Calculations on CrMn2 [#164] with DFT-r2SCAN yield a DOS at the Fermi level of 0.68 per eV per atom.

Calculations on Y3Mg3Ag2Zn [P-62m] with DFT-r2SCAN yield a DOS at the Fermi level of 0.68 per eV per atom.

Calculations on V6Ga2C [I4/mmm] with DFT-r2SCAN yield a DOS at the Fermi level of 0.42 per eV per atom.

Calculations on MoZn [#139] with DFT-r2SCAN yield a DOS at the Fermi level of 0.33 per eV per atom.

Calculations on LaNi4Sn12 [#204] with DFT-r2SCAN yield a DOS at the Fermi level of 0.40 per eV per atom.

Calculations on Fe5Al3 [#229] with DFT-r2SCAN yield a DOS at the Fermi level of 0.78 per eV per atom.

Calculations on Ba3Cu2Zn2P4 [P-3m1] with DFT-r2SCAN yield a DOS at the Fermi level of 0.063 per eV per atom.

With DFT-r2SCAN, we obtain for Tm2Fe3Si5 [#128] a DOS at the Fermi level of 0.29 per eV per atom.

With DFT-r2SCAN, we obtain for Ni9SnSi2 [#123] a DOS at the Fermi level of 0.42 per eV per atom.

With DFT-r2SCAN, we obtain for TiSnAs [#129] a DOS at the Fermi level of 0.58 per eV per atom.

With DFT-r2SCAN, we obtain for Ba8RhCuAu2 [#10] a DOS at the Fermi level of 0.61 per eV per atom.

With DFT-r2SCAN, we obtain for Nb5MoRu2 [I4/mmm] a DOS at the Fermi level of 0.56 per eV per atom.